crystal	space group	method	wire-grid extinction ratio (ER) at λ = 193 nm [dB]	WGP transmittance at 193 nm [%]
orthorhombic CoRuB2	Cmcm, no. 63	Meep, on r²SCAN	27.4	28